r2SCAN meta-GGA run on trilithium arsenate (Li3AsO4) (space group Pmn21, orthorhombic), at 600 K finished: lattice thermal conductivity (κ_l) along [100] = 6.8 W/(m·K), lattice thermal conductivity along the b axis = 5.4 W/(m·K), κ_L,c = 8.3 W/(m·K)